Simulation summary

At the r2SCAN+rVV10 level, Cd2PdBr8 [C2/m] shows a m_e* at 23° from [101] of 5.5 mₑ, an effective electron mass in the b direction of 7.3 mₑ and a m_e* at 15° from [10−1] of 8.9 mₑ.

At the r2SCAN+rVV10 level, C13H12N2O5 [P-1] shows a conduction-band effective mass at 3° from the c axis of 2.4 mₑ and a m_e* at 22° from [11−1] of 29 mₑ.

According to r2SCAN+rVV10, SrUSn2S6 [R3] has an ab-plane effective electron mass of 38 mₑ.

According to r2SCAN+rVV10, Ca3MgBr6Cl2 [C2/m] has an effective electron mass in the b direction of 0.43 mₑ, an effective electron mass at 7° to the a* axis of 0.45 mₑ and a conduction-band effective mass at 7° from the c axis of 0.86 mₑ.

At the r²SCAN level, CuPH2Se4 [P1] shows a m_e* at 18° from [1−1−1] of 1.0 mₑ, a m_e* at 17° from [111] of 1.6 mₑ and a m_e* at 8° from [01−1] of 2.4 mₑ.

At the r2SCAN+U level, La2CrSbO7 [Imma] shows an electron effective mass along c of 0.69 mₑ, an effective electron mass in the b direction of 0.71 mₑ and a m_e*[100] of 1.4 mₑ.

According to r²SCAN, PuTaN3 [Pnma] has an electron effective mass along c of 1.7 mₑ, an effective electron mass in the b direction of 1.9 mₑ and a m_e*[100] of 3.2 mₑ.

According to r²SCAN, Na3CaB5O10 [P-1] has an effective electron mass at 18° to the a* axis of 0.50 mₑ, a m_e* at 30° from [11−1] of 0.56 mₑ and a conduction-band effective mass at 20° from the c axis of 0.68 mₑ.

At the r2SCAN+rVV10 level, TlInSnCl6 [P312] shows an ab-plane effective electron mass of 1.0 mₑ and an electron effective mass along c of 0.86 mₑ.

At the r2SCAN+rVV10 level, CsCdNpSe3 [Cmcm] shows an electron effective mass along c of 1.4 mₑ, a m_e*[100] of 1.5 mₑ and an effective electron mass in the b direction of 4.1 mₑ.

At the r²SCAN level, LaScO2Te [Cmcm] shows an effective electron mass in the b direction of 1.8 mₑ, an electron effective mass along c of 2.9 mₑ and a m_e*[100] of 3.5 mₑ.

At the r²SCAN level, Cs2Rb3KF6 [C2/m] shows an electron mass 15° off the ab-plane normal of 0.48 mₑ and an effective electron mass m*_e (⊥ to that direction) of 0.47 mₑ.

At the r2SCAN+rVV10 level, AcH2At [P-3m1] shows an ab-plane effective electron mass of 0.80 mₑ and an electron effective mass along c of 0.68 mₑ.

According to r²SCAN, RbSb(AsO4)2 [R-3] has an ab-plane effective electron mass of 0.54 mₑ and an electron effective mass along c of 0.96 mₑ.

At the r²SCAN level, SrNb(BO3)2 [P-1] shows an effective electron mass along a direction 3° from [010] of 1.9 mₑ, an effective electron mass at 18° to the a* axis of 5.0 mₑ and an electron mass 5° off the ab-plane normal of 49 mₑ.

At the r²SCAN level, Na4CaU3N8 [R-3m] shows an ab-plane effective electron mass of 8.5 mₑ and an electron effective mass along c of 8.4 mₑ.